Calculated properties

intermetallic FeCo2Rh (I-4m2, No. 119) | HSE06 (remark: doubtful: it relaxed to a cell whose proportions differ from the given one's by over 8%) | cell volume (8 atoms) 101.8 Å³ | volume per atom 12.73 Å³
BrHO3Si2 (R3, No. 146) | rev-vdW-DF2 | volume of the unit cell (hexagonal axes) 396.5 Å³ | number of atoms in the cell 21
HgMn3S2Te2 (R3m, No. 160) | r²SCAN (remark: not the ground state) | unit cell volume (hexagonal axes) 664.2 Å³ | number of formula units Z 3
wurtzite MgTe | MACE-MPA-0 (machine-learned potential) | unit cell volume 137.9 Å³ | number of atoms in the cell 4
CeIr3B2 (P6/mmm) | PBE | cell volume 82.50 Å³ | number of atoms in the cell 6
Cu2ZnSiSSe3 (Cm) | LDA | unit cell volume (Z = 2) 311.8 Å³
cobalt vanadium chloride (CoVCl6) (C2, No. 5) | r²SCAN+U | unit cell volume 388.5 Å³ | number of formula units Z 2
intermetallic ScTa2Ga4 (I4/mmm, No. 139) | LDA+SOC | unit cell volume 229.1 Å³ | number of atoms in the cell 14
cubic BaO3Zr | PBEsol | volume of the conventional unit cell 73.30 Å³ | number of formula units Z 1
iron nickel boride (FeNiB2) (Pmn2_1, No. 31) | PET-OMat-S (machine-learned potential) | conventional cell volume (Z = 2) 63.44 Å³
strontium bismuth oxide (Sr5Bi2O2) (P4/mmm, No. 123) | HSE06 | cell volume (9 atoms) 260.0 Å³
intermetallic Ta4Pd3Pt3 (Cmmm, No. 65) | r²SCAN | volume of the unit cell 318.9 Å³ | number of atoms in the cell 20 | volume per atom 15.95 Å³
Tl2LiYI6 (Fm-3m) | N12 | cell volume V 1598 Å³ | number of atoms in the cell 40
L12 Cu3Pd (Pm-3m, No. 221) | LDA | unit cell volume (4 atoms) 46.91 Å³
yttrium zirconium boride (YZrB4) (Immm, No. 71) | PBE | unit cell volume 133.4 Å³ | number of atoms in the cell 12
CrNi4 (I4/m) | r²SCAN | cell volume V (Z = 2) 104.8 Å³ | volume per atom 10.48 Å³